First-principles data

formula; symmetry; functional; remark; result
EuGeN2; I-42d; r2SCAN meta-GGA; -; "E_hull 42 meV atom⁻¹; cohesive energy per atom 4.63 eV/atom; mass per unit volume 7.47 g/cm3"
VCu₂Au₃; P4/mmm; r2SCAN meta-GGA; -; "EFG tensor eigenvalue Vzz for V -0.42 ×10²¹ V/m²; V-site field-gradient asymmetry parameter 0.00; magnitude of the V quadrupole coupling constant 0.524 MHz; highest ν_NQR(V) 0.112 MHz; EFG tensor eigenvalue Vzz for Cu 0.63 ×10²¹ V/m²; Cu-site field-gradient asymmetry parameter 0.00"
Zr₂Co₂Ir₂ZnIn; P4̄m2; r2SCAN meta-GGA; -; DOS(EF) (with SOC) 0.29 per eV per atom
CoNi₄Cu₃; Cmm2; MVS; -; "density of states N(E) averaged over approximately EF ± 0.2 eV 1.083 states/eV per atom; spin polarization near the Fermi level -74.53 %; maximum atom-resolved spin moment 1.959 μB"
silver tin diselenide (AgSnSe₂); R3̄m; r2SCAN meta-GGA; -; DOS(EF) (with SOC) 0.24 per eV per atom
Nb₂Ni; I4/mcm; HSE06 hybrid DFT; -; "C33 342.6 GPa; C44 66.76 GPa; polycrystalline Poisson's ratio ν (Hill average) 0.372; longitudinal wave speed cL in a polycrystal 5.718 km s⁻¹; polycrystalline shear wave velocity 2.580 km s⁻¹; θD from elastic constants 348.0 K"
SmTaO4; C2/c; r2SCAN meta-GGA; -; "average Bader volume per Sm atom 14.6 Å3; average Bader volume per Ta atom 9.7 Å3; average Bader volume per O atom 13.2 Å3"
In2V2O7; C2/m; r2SCAN+U; without scattering by spins; "BTE-calculated LTC along the a axis at room temperature using r2SCAN+U 4.52 W/(m K); lattice thermal conductivity along the b axis at room temperature (BTE, r2SCAN+U) 4.34 W/(m K); lattice thermal conductivity along the c axis at room temperature (BTE, r2SCAN+U) 4.64 W/(m K); maximum directional κL at room temperature from the r2SCAN+U phonon Boltzmann transport equation 4.71 W/(m K); directionally averaged isotopically pure lattice thermal conductivity κ_lat at room temperature from the Boltzmann transport equation with r²SCAN+U 4.49 W/(m K)"